Computed values

* Ag2Ta4O11 (space group R-3c), Ta vacancy, site 6b at 0 0 0: r2SCAN with HSE06 band edges PL FWHM (300 K, electron capture, initial charge -4) 0.58 eV
* δ-gallium monoselenide, I-on-Se substitution (ISe), site at 0 0 0.36, multiplicity 2, Wyckoff letter a: r2SCAN+rVV10 with HSE06 band edges emission bandwidth at room temperature for hole capture by a center of charge 0 0.46 eV
* hexagonal diyttrium dioxide sulfide (space group P-3m1), O vacancy defect (VO): r2SCAN with HSE06 band edges PL FWHM (300 K, electron capture, initial charge +2) 0.52 eV
* Sr4AlNbO8 (space group P21/c), Li on Sr's site, site 4e at 0.21 0.22 0.55: r2SCAN with HSE06 band edges (remark: further charges may be stable) PL FWHM (300 K, electron capture, initial charge 0) 0.70 eV
* ordered Hg0.5Cd0.5S (space group Pmn21), Fe-on-Cd substitution (FeCd): r2SCAN+rVV10 with HSE06 band edges emission bandwidth at room temperature for hole capture by a center of charge 0 0.27 eV
* PbAs2O6 (space group P-31m), Mn-on-As substitution (MnAs): r2SCAN with HSE06 band edges (remark: further charges may be stable) emission bandwidth at room temperature for hole capture by a center of charge -2 0.72 eV
* In2O(PO4) (space group P-1), P vacancy defect (VP): r2SCAN with HSE06 band edges emission bandwidth at room temperature for hole capture by a center of charge -3 0.48 eV
* BaAg2O2 (space group I41/amd), O vacancy defect (VO): r2SCAN with HSE06 band edges PL FWHM (300 K, electron capture, initial charge +1) 0.34 eV
* GeSeS (space group P21/c), Se vacancy: r2SCAN+rVV10 with HSE06 band edges emission bandwidth at room temperature for hole capture by a center of charge -1 0.43 eV
* Na3DyCl6 (space group P21/c), Mg on Dy's site: r2SCAN+rVV10 with HSE06 band edges PL FWHM (300 K, electron capture, initial charge 0) 0.78 eV
* parascandolaite (potassium trifluoromagnesate), O-on-F substitution (OF): r2SCAN with HSE06 band edges emission bandwidth at room temperature for hole capture by a center of charge -1 0.79 eV
* K3Cd2SbO6 (space group C2/m), O vacancy defect (VO), lattice site 4i, frac. coords [0.27, 0, 0.69]: r2SCAN with HSE06 band edges (remark: further charges may be stable) emission bandwidth at room temperature for hole capture by a center of charge +1 0.61 eV
* Rb2AgNbS4 (space group Fddd), S vacancy defect (VS): r2SCAN+rVV10 with HSE06 band edges (remark: further charges may be stable) PL FWHM (300 K, electron capture, initial charge +1) 0.46 eV
* K3NbSe4 (space group Pnma), Br-on-Se substitution (BrSe), Wyckoff position 8d at (0.17, 0.57, 0.95): r2SCAN+rVV10 with HSE06 band edges (remark: further charges may be stable) emission bandwidth at room temperature for hole capture by a center of charge 0 0.36 eV
* monoclinic zirconium(IV) oxide, Ru-on-Zr substitution (RuZr): r2SCAN with HSE06 band edges (remark: further charges may be stable) PL FWHM (300 K, electron capture, initial charge 0) 0.71 eV
* α-tristrontium phosphate, S-on-O substitution (SO), Wyckoff site 6c, atomic coordinates 0, 0, 0.33: r2SCAN with HSE06 band edges PL FWHM (300 K, electron capture, initial charge +2) 1.13 eV
* MgSn2O3 (space group Pnma), O vacancy, site 4c at 0.09 0.25 0.05: r2SCAN with HSE06 band edges (remark: further charges may be stable) PL FWHM (300 K, electron capture, initial charge +1) 0.40 eV
* Cu2CdSiSe3S (space group Cm), P-on-Si substitution (PSi): r2SCAN with HSE06 band edges emission bandwidth at room temperature for hole capture by a center of charge 0 0.30 eV
* ZnAlAsSe (space group R3m), Se vacancy defect (VSe): r2SCAN with HSE06 band edges (remark: further charges may be stable) PL FWHM (300 K, electron capture, initial charge +2) 0.44 eV
* IrSbAs (space group P21/c), S-on-As substitution (SAs): r2SCAN with HSE06 band edges (remark: further charges may be stable) emission bandwidth at room temperature for hole capture by a center of charge -1 0.28 eV
* KDyS2 (space group R-3m), Zr-on-Dy substitution (ZrDy): r2SCAN+rVV10 with HSE06 band edges (remark: further charges may be stable) emission bandwidth at room temperature for hole capture by a center of charge 0 0.37 eV
* CsCuS4 (space group P212121), Br-on-S substitution (BrS), site at 0.18 0.9 0.1, multiplicity 4, Wyckoff letter a: r2SCAN+rVV10 with HSE06 band edges PL FWHM (300 K, electron capture, initial charge 0) 0.27 eV
* sinoite (disilicon dinitride oxide), interstitial Ti (Ti_i): DD-RSH-CAM emission bandwidth at room temperature for hole capture by a center of charge +1 0.65 eV
* Ge3N4 (space group P31c), N vacancy, site 6c at 0.0 0.68 0.04: r2SCAN with HSE06 band edges (remark: further charges may be stable) PL FWHM (300 K, electron capture, initial charge +1) 0.55 eV